* MgPtAl4 (Cmcm): r2SCAN ħω_p 5.87 eV, Fermi-surface rms average of v_F 8.97 ×10⁵ m/s, λ × ρ_0 13.5 ×10⁻¹⁶ Ω m², lowest Drude plasma frequency 4.37 eV, maximum plasma energy ħω_p 6.80 eV, resistivity–mean free path product along the best axis 10.4 ×10⁻¹⁶ Ω m²